Computed values

formula & symmetry & functional & result \\
\hline
La$_2$Pd$_4$InGe$_3$ & P$\bar{4}$m2, #115 & r2SCAN & La 5d partial density of states at the Fermi level per eV per La atom 0.78; La 4f partial density of states at the Fermi level per eV per La atom 0.090; Pd 4d partial density of states at the Fermi level per eV per Pd atom 0.30; In 5s partial density of states at the Fermi level per eV per In atom 0.061; In 5p partial density of states at the Fermi level per eV per In atom 0.46; Ge 4s partial density of states at the Fermi level per eV per Ge atom 0.038 \\
Ti6Co5Pt & Immm & r2SCAN & Ti 3d partial density of states at the Fermi level per eV per Ti atom 0.99; Co 3d partial density of states at the Fermi level per eV per Co atom 0.22; Pt 5d partial density of states at the Fermi level per eV per Pt atom 0.17 \\